Compound  Symmetry  Theory  net magnetization [T]  DOS spin polarization at EF [%]
MnAg₂S₃  Cc, monoclinic  r²SCAN  0.27  100
Pt₃FeNb  C2/c, monoclinic  r²SCAN  0.49  -24
KCaCu2Cl6  P-1  r2SCAN+rVV10  0.043  -100
NiPt2Cu  I4/mmm  r²SCAN  0.36  -47